DFT results

* MgCdSi2P4 (space group #82): r2SCAN + SOC intrinsic electrical conductivity divided by the relaxation time at 900 K 0.00018 ×10¹⁸ per Ω m s
* PrTeCl (space group #129): HSE06 intrinsic electrical conductivity divided by the relaxation time at 600 K 0.00031 ×10¹⁸ per Ω m s, intrinsic electrical conductivity divided by the relaxation time at 900 K 0.014 ×10¹⁸ per Ω m s
* Sb2SeS2 (space group #166): r2SCAN + SOC (remark: The undoped crystal's own electrons and holes change the coefficient by 10 μV/K or more up to 10¹⁸ per cm³ at 600 K and up to 10¹⁹ at 900 K, and the second set's often at heavier doping and lower temperature too. Those values, of which some even have their sign reversed, hang on the gap, and on giving electrons and holes the same relaxation time. r2SCAN usually makes a gap too narrow. HSE06 gives these bands a gap of 0.76 eV) intrinsic electrical conductivity in the a direction divided by the relaxation time at 300 K 7.8e-05 ×10¹⁸ per Ω m s, intrinsic electrical conductivity in the a direction divided by the relaxation time at 600 K 0.055 ×10¹⁸ per Ω m s, intrinsic electrical conductivity in the a direction divided by the relaxation time at 900 K 0.61 ×10¹⁸ per Ω m s, undoped conductivity σ along lattice vector c divided by scattering time τ at 300 K 2.4e-05 ×10¹⁸ per Ω m s, undoped conductivity σ along lattice vector c divided by scattering time τ at 600 K 0.016 ×10¹⁸ per Ω m s, undoped conductivity σ along lattice vector c divided by scattering time τ at 900 K 0.17 ×10¹⁸ per Ω m s
* silver indium telluride (AgInTe2) (space group #33): r2SCAN + SOC (remark: The undoped crystal's own electrons and holes change the coefficient by 10 μV/K or more up to 10¹⁸ per cm³ at 600 K and up to 10¹⁹ at 900 K, and the second set's often at heavier doping and lower temperature too. Those values, of which some even have their sign reversed, hang on the gap, and on giving electrons and holes the same relaxation time. r2SCAN usually makes a gap too narrow. HSE06 gives these bands a gap of 0.85 eV) intrinsic electrical conductivity in the a direction divided by the relaxation time at 300 K 8e-05 ×10¹⁸ per Ω m s, intrinsic electrical conductivity in the a direction divided by the relaxation time at 600 K 0.024 ×10¹⁸ per Ω m s, intrinsic electrical conductivity in the a direction divided by the relaxation time at 900 K 0.20 ×10¹⁸ per Ω m s, relaxation-time-normalized electrical conductivity of the undoped crystal parallel to the b axis at 300 K 7.1e-05 ×10¹⁸ per Ω m s, relaxation-time-normalized electrical conductivity of the undoped crystal parallel to the b axis at 600 K 0.023 ×10¹⁸ per Ω m s, relaxation-time-normalized electrical conductivity of the undoped crystal parallel to the b axis at 900 K 0.19 ×10¹⁸ per Ω m s
* SrSi7P10 (space group #1): HSE06 + SOC intrinsic electrical conductivity divided by the relaxation time at 900 K 0.0024 ×10¹⁸ per Ω m s
* C8H5N4NaO4 (space group P-1): r2SCAN + SOC (remark: The holes are so heavy that they may hop rather than move in bands, which the calculation assumes) conductivity-to-relaxation-time ratio (undoped, most conductive direction, 900 K) 0.00018 ×10¹⁸ per Ω m s
* Sc2HfS5 (space group #63): r2SCAN + SOC intrinsic electrical conductivity in the a direction divided by the relaxation time at 900 K 8.9e-05 ×10¹⁸ per Ω m s, relaxation-time-normalized electrical conductivity of the undoped crystal parallel to the b axis at 900 K 0.00010 ×10¹⁸ per Ω m s, undoped conductivity σ along lattice vector c divided by scattering time τ at 900 K 0.00032 ×10¹⁸ per Ω m s
* Sb2TeS2 (space group #160): r2SCAN + SOC (remark: The undoped crystal's own electrons and holes change the coefficient by 10 μV/K or more up to 10¹⁸ per cm³ at 600 K and up to 10¹⁹ at 900 K, and the second set's often at heavier doping and lower temperature too. Those values hang on the gap, and on giving electrons and holes the same relaxation time. r2SCAN usually makes a gap too narrow. HSE06 gives these bands a gap of 0.70 eV) intrinsic electrical conductivity divided by the relaxation time at 300 K 0.00016 ×10¹⁸ per Ω m s, intrinsic electrical conductivity divided by the relaxation time at 600 K 0.058 ×10¹⁸ per Ω m s, intrinsic electrical conductivity divided by the relaxation time at 900 K 0.55 ×10¹⁸ per Ω m s
* Rh3InPbS2 (space group R-3m): HSE06 + SOC intrinsic electrical conductivity in the a direction divided by the relaxation time at 300 K 81 ×10¹⁸ per Ω m s, intrinsic electrical conductivity in the a direction divided by the relaxation time at 600 K 84 ×10¹⁸ per Ω m s, intrinsic electrical conductivity in the a direction divided by the relaxation time at 900 K 88 ×10¹⁸ per Ω m s, undoped conductivity σ along lattice vector c divided by scattering time τ at 300 K 35 ×10¹⁸ per Ω m s, undoped conductivity σ along lattice vector c divided by scattering time τ at 600 K 36 ×10¹⁸ per Ω m s, undoped conductivity σ along lattice vector c divided by scattering time τ at 900 K 40 ×10¹⁸ per Ω m s
* Cd3ZnSe4 (space group #215): r2SCAN + SOC intrinsic electrical conductivity divided by the relaxation time at 600 K 9.8e-05 ×10¹⁸ per Ω m s, intrinsic electrical conductivity divided by the relaxation time at 900 K 0.0064 ×10¹⁸ per Ω m s
* cadmium(II) oxide (CdO) (space group #160): r2SCAN + SOC (remark: The undoped crystal's own electrons and holes change the coefficient by 10 μV/K or more up to 10¹⁹ per cm³ at 300 K, up to 10²⁰ at 600 K and up to 10²⁰ at 900 K, and the second set's often at heavier doping and lower temperature too. Those values, of which some even have their sign reversed, hang on the gap, and on giving electrons and holes the same relaxation time. r2SCAN usually makes a gap too narrow. HSE06 gives these bands a gap of 1.05 eV) intrinsic electrical conductivity divided by the relaxation time at 600 K 1.2 ×10¹⁸ per Ω m s, intrinsic electrical conductivity divided by the relaxation time at 900 K 2.7 ×10¹⁸ per Ω m s
* WC-type tantalum mononitride: HSE06 + SOC intrinsic electrical conductivity in the a direction divided by the relaxation time at 300 K 3.2 ×10¹⁸ per Ω m s, intrinsic electrical conductivity in the a direction divided by the relaxation time at 600 K 5.4 ×10¹⁸ per Ω m s, intrinsic electrical conductivity in the a direction divided by the relaxation time at 900 K 8.7 ×10¹⁸ per Ω m s, undoped conductivity σ along lattice vector c divided by scattering time τ at 300 K 3.4 ×10¹⁸ per Ω m s, undoped conductivity σ along lattice vector c divided by scattering time τ at 600 K 5.3 ×10¹⁸ per Ω m s, undoped conductivity σ along lattice vector c divided by scattering time τ at 900 K 7.8 ×10¹⁸ per Ω m s
* Ga7AlP8 (space group #216): r2SCAN + SOC intrinsic electrical conductivity divided by the relaxation time at 900 K 0.00018 ×10¹⁸ per Ω m s
* CuN3 (space group I41/amd): r2SCAN + SOC (remark: The undoped crystal's own electrons and holes change the coefficient by 10 μV/K or more up to 10¹⁸ per cm³ at 900 K, and the second set's often at heavier doping and lower temperature too. Those values hang on the gap, and on giving electrons and holes the same relaxation time. r2SCAN usually makes a gap too narrow. HSE06 gives these bands a gap of 2.03 eV) intrinsic electrical conductivity in the a direction divided by the relaxation time at 600 K 9.2e-05 ×10¹⁸ per Ω m s, intrinsic electrical conductivity in the a direction divided by the relaxation time at 900 K 0.0064 ×10¹⁸ per Ω m s, undoped conductivity σ along lattice vector c divided by scattering time τ at 600 K 0.00026 ×10¹⁸ per Ω m s, undoped conductivity σ along lattice vector c divided by scattering time τ at 900 K 0.019 ×10¹⁸ per Ω m s
* TiSe3 (space group P21/m): r2SCAN + SOC (remark: The undoped crystal's own electrons and holes change the coefficient by 10 μV/K or more up to 10¹⁹ per cm³ at 300 K, up to 10²⁰ at 600 K and up to 10²⁰ at 900 K, and the second set's often at heavier doping and lower temperature too. Those values, of which some even have their sign reversed, hang on the gap, and on giving electrons and holes the same relaxation time. r2SCAN usually makes a gap too narrow. HSE06 gives these bands a gap of 0.46 eV) intrinsic electrical conductivity divided by the relaxation time at 300 K 0.32 ×10¹⁸ per Ω m s, intrinsic electrical conductivity divided by the relaxation time at 600 K 3.2 ×10¹⁸ per Ω m s, intrinsic electrical conductivity divided by the relaxation time at 900 K 8.7 ×10¹⁸ per Ω m s
* Y3In3ZrSe8 (space group #166): HSE06 + SOC intrinsic electrical conductivity in the a direction divided by the relaxation time at 300 K 0.00014 ×10¹⁸ per Ω m s, intrinsic electrical conductivity in the a direction divided by the relaxation time at 600 K 0.037 ×10¹⁸ per Ω m s, intrinsic electrical conductivity in the a direction divided by the relaxation time at 900 K 0.29 ×10¹⁸ per Ω m s, undoped conductivity σ along lattice vector c divided by scattering time τ at 300 K 0.00024 ×10¹⁸ per Ω m s, undoped conductivity σ along lattice vector c divided by scattering time τ at 600 K 0.064 ×10¹⁸ per Ω m s, undoped conductivity σ along lattice vector c divided by scattering time τ at 900 K 0.51 ×10¹⁸ per Ω m s
* Zr2Pd2InBi (space group I-42d): r2SCAN + SOC (remark: The undoped crystal's own electrons and holes change the coefficient by 10 μV/K or more up to 10¹⁹ per cm³ at 600 K and up to 10²⁰ at 900 K, and the second set's often at heavier doping and lower temperature too. Those values, of which some even have their sign reversed, hang on the gap, and on giving electrons and holes the same relaxation time. HSE06 gives these bands a gap of 0.56 eV) intrinsic electrical conductivity in the a direction divided by the relaxation time at 300 K 0.00038 ×10¹⁸ per Ω m s, intrinsic electrical conductivity in the a direction divided by the relaxation time at 600 K 0.12 ×10¹⁸ per Ω m s, intrinsic electrical conductivity in the a direction divided by the relaxation time at 900 K 0.99 ×10¹⁸ per Ω m s, undoped conductivity σ along lattice vector c divided by scattering time τ at 300 K 0.00038 ×10¹⁸ per Ω m s, undoped conductivity σ along lattice vector c divided by scattering time τ at 600 K 0.11 ×10¹⁸ per Ω m s, undoped conductivity σ along lattice vector c divided by scattering time τ at 900 K 0.90 ×10¹⁸ per Ω m s
* CsPdCl3 (space group #72): r2SCAN + SOC (remark: The undoped crystal's own electrons and holes change the coefficient by 10 μV/K or more up to 10¹⁸ per cm³ at 900 K, and the second set's often at heavier doping and lower temperature too. Those values hang on the gap, and on giving electrons and holes the same relaxation time. r2SCAN usually makes a gap too narrow. HSE06 gives these bands a gap of 3.05 eV; The holes are so heavy that they may hop rather than move in bands, which the calculation assumes) intrinsic electrical conductivity in the a direction divided by the relaxation time at 900 K 0.00038 ×10¹⁸ per Ω m s
* copper cadmium germanium sulfide (Cu2CdGeS4) (space group #121): r2SCAN + SOC (remark: The undoped crystal's own electrons and holes change the coefficient by 10 μV/K or more up to 10¹⁹ per cm³ at 900 K, and the second set's often at heavier doping and lower temperature too. Those values hang on the gap, and on giving electrons and holes the same relaxation time. r2SCAN usually makes a gap too narrow. HSE06 gives these bands a gap of 1.60 eV) intrinsic electrical conductivity divided by the relaxation time at 600 K 0.0042 ×10¹⁸ per Ω m s, intrinsic electrical conductivity divided by the relaxation time at 900 K 0.088 ×10¹⁸ per Ω m s
* Hg3CdSe4 (space group #31): r2SCAN + SOC (remark: The undoped crystal's own electrons and holes change the coefficient by 10 μV/K or more up to 10¹⁹ per cm³ at 300 K, up to 10²⁰ at 600 K and up to 10²⁰ at 900 K, and the second set's often at heavier doping and lower temperature too. Those values, of which some even have their sign reversed, hang on the gap, and on giving electrons and holes the same relaxation time. r2SCAN can close a real gap. HSE06 gives these bands a gap of 0.21 eV) intrinsic electrical conductivity in the a direction divided by the relaxation time at 300 K 0.67 ×10¹⁸ per Ω m s, intrinsic electrical conductivity in the a direction divided by the relaxation time at 600 K 1.7 ×10¹⁸ per Ω m s, intrinsic electrical conductivity in the a direction divided by the relaxation time at 900 K 3.0 ×10¹⁸ per Ω m s, relaxation-time-normalized electrical conductivity of the undoped crystal parallel to the b axis at 300 K 0.66 ×10¹⁸ per Ω m s, relaxation-time-normalized electrical conductivity of the undoped crystal parallel to the b axis at 600 K 1.7 ×10¹⁸ per Ω m s, relaxation-time-normalized electrical conductivity of the undoped crystal parallel to the b axis at 900 K 2.9 ×10¹⁸ per Ω m s
* AgAs2 (space group #14): HSE06 + SOC conductivity-to-relaxation-time ratio (undoped, most conductive direction, 600 K) 0.0011 ×10¹⁸ per Ω m s, conductivity-to-relaxation-time ratio (undoped, most conductive direction, 900 K) 0.056 ×10¹⁸ per Ω m s, undoped σ/τ along the second-best conducting axis at 600 K 0.00071 ×10¹⁸ per Ω m s, undoped σ/τ along the second-best conducting axis at 900 K 0.033 ×10¹⁸ per Ω m s, undoped conductivity-to-relaxation-time ratio in the third most conductive principal direction at 600 K 0.00062 ×10¹⁸ per Ω m s, undoped conductivity-to-relaxation-time ratio in the third most conductive principal direction at 900 K 0.028 ×10¹⁸ per Ω m s
* CuScS2 (space group #156): r2SCAN + SOC (remark: The undoped crystal's own electrons and holes change the coefficient by 10 μV/K or more up to 10¹⁸ per cm³ at 900 K, and the second set's often at heavier doping and lower temperature too. Those values hang on the gap, and on giving electrons and holes the same relaxation time. r2SCAN usually makes a gap too narrow. HSE06 gives these bands a gap of 1.89 eV) intrinsic electrical conductivity divided by the relaxation time at 600 K 0.00031 ×10¹⁸ per Ω m s, intrinsic electrical conductivity divided by the relaxation time at 900 K 0.020 ×10¹⁸ per Ω m s
* chalcopyrite ZnSnAs2 (space group I-42d): r2SCAN + SOC (remark: The undoped crystal's own electrons and holes change the coefficient by 10 μV/K or more up to 10¹⁸ per cm³ at 600 K and up to 10¹⁹ at 900 K, and the second set's often at heavier doping and lower temperature too. Those values, of which some even have their sign reversed, hang on the gap, and on giving electrons and holes the same relaxation time. r2SCAN usually makes a gap too narrow. HSE06 gives these bands a gap of 0.71 eV) intrinsic electrical conductivity divided by the relaxation time at 300 K 0.0036 ×10¹⁸ per Ω m s, intrinsic electrical conductivity divided by the relaxation time at 600 K 0.15 ×10¹⁸ per Ω m s, intrinsic electrical conductivity divided by the relaxation time at 900 K 0.62 ×10¹⁸ per Ω m s
* Y4N2Te2Se (space group C2/m): HSE06 + SOC conductivity-to-relaxation-time ratio (undoped, most conductive direction, 600 K) 0.00091 ×10¹⁸ per Ω m s, conductivity-to-relaxation-time ratio (undoped, most conductive direction, 900 K) 0.049 ×10¹⁸ per Ω m s, undoped σ/τ along the second-best conducting axis at 600 K 0.00012 ×10¹⁸ per Ω m s, undoped σ/τ along the second-best conducting axis at 900 K 0.0058 ×10¹⁸ per Ω m s, undoped conductivity-to-relaxation-time ratio in the third most conductive principal direction at 600 K 5.8e-05 ×10¹⁸ per Ω m s, undoped conductivity-to-relaxation-time ratio in the third most conductive principal direction at 900 K 0.0030 ×10¹⁸ per Ω m s
* Ag2SiSe3 (space group #14): r2SCAN + SOC (remark: The undoped crystal's own electrons and holes change the coefficient by 10 μV/K or more up to 10¹⁸ per cm³ at 900 K, and the second set's often at heavier doping and lower temperature too. Those values hang on the gap, and on giving electrons and holes the same relaxation time. r2SCAN usually makes a gap too narrow. HSE06 gives these bands a gap of 1.68 eV) intrinsic electrical conductivity divided by the relaxation time at 900 K 0.0083 ×10¹⁸ per Ω m s
* CaAs (space group #189): HSE06 + SOC intrinsic electrical conductivity divided by the relaxation time at 300 K 0.011 ×10¹⁸ per Ω m s, intrinsic electrical conductivity divided by the relaxation time at 600 K 0.43 ×10¹⁸ per Ω m s, intrinsic electrical conductivity divided by the relaxation time at 900 K 2.0 ×10¹⁸ per Ω m s
* Ti2InC (space group #194): HSE06 + SOC intrinsic electrical conductivity divided by the relaxation time at 300 K 320 ×10¹⁸ per Ω m s, intrinsic electrical conductivity divided by the relaxation time at 600 K 330 ×10¹⁸ per Ω m s, intrinsic electrical conductivity divided by the relaxation time at 900 K 330 ×10¹⁸ per Ω m s
* BaAu2SnS4 (space group #20): HSE06 + SOC intrinsic electrical conductivity in the a direction divided by the relaxation time at 900 K 0.00054 ×10¹⁸ per Ω m s, relaxation-time-normalized electrical conductivity of the undoped crystal parallel to the b axis at 900 K 0.00050 ×10¹⁸ per Ω m s, undoped conductivity σ along lattice vector c divided by scattering time τ at 900 K 0.00073 ×10¹⁸ per Ω m s
* Mg3Hg2Se5 (space group #119): HSE06 + SOC intrinsic electrical conductivity divided by the relaxation time at 900 K 0.0012 ×10¹⁸ per Ω m s
* WCoB (space group #62): HSE06 + SOC intrinsic electrical conductivity divided by the relaxation time at 300 K 94 ×10¹⁸ per Ω m s, intrinsic electrical conductivity divided by the relaxation time at 600 K 96 ×10¹⁸ per Ω m s, intrinsic electrical conductivity divided by the relaxation time at 900 K 100 ×10¹⁸ per Ω m s
* Yb3PbO (space group Pm-3m): r2SCAN + SOC (remark: The undoped crystal's own electrons and holes change the coefficient by 10 μV/K or more up to 10²¹ per cm³ at 300 K, up to 10²¹ at 600 K and up to 10²¹ at 900 K, and the second set's often at heavier doping and lower temperature too. Those values, of which some even have their sign reversed, hang on the overlap, and on giving electrons and holes the same relaxation time. r2SCAN can close a real gap; The holes are so heavy that they may hop rather than move in bands, which the calculation assumes) intrinsic electrical conductivity divided by the relaxation time at 300 K 23 ×10¹⁸ per Ω m s, intrinsic electrical conductivity divided by the relaxation time at 600 K 46 ×10¹⁸ per Ω m s, intrinsic electrical conductivity divided by the relaxation time at 900 K 75 ×10¹⁸ per Ω m s
* Ag2InGaSe4 (space group #82): HSE06 + SOC intrinsic electrical conductivity divided by the relaxation time at 600 K 4.8e-05 ×10¹⁸ per Ω m s, intrinsic electrical conductivity divided by the relaxation time at 900 K 0.0041 ×10¹⁸ per Ω m s